Compound, Symmetry, Theory, Remark, Result
yttrium gold oxide Y3AuO6, Cmmm, PBEsol, -, conventional cell volume 282.2 Å³; number of formula units Z 2
ordered AlAs0.8Sb0.2, Imm2, r²SCAN, -, conventional cell volume 481.8 Å³; number of atoms in the cell 20
calcium zinc nitride CaZn2N2, P-3m1, vdW-DF2, -, conventional cell volume (5 atoms) 67.25 Å³; volume per atom 13.45 Å³
intermetallic Mg2PtAg, Pmmm, MS-PBEl, -, conventional cell volume 67.22 Å³; number of formula units Z 1
cadmium gallium hafnium oxide CdGa2HfO6, P-6m2, mBEEF, doubtful: the cell isn't fully relaxed, conventional cell volume 129.3 Å³; number of formula units Z 1
Fe8Ge2Si9, P4/mmm, r²SCAN, -, conventional cell volume 221.0 Å³; number of atoms in the cell 19
C10H7Br2NO3S, P-1, rVV10, -, conventional cell volume (Z = 2) 592.7 Å³
intermetallic CoAg2Al2, Imm2, r²SCAN, -, conventional cell volume (Z = 2) 148.2 Å³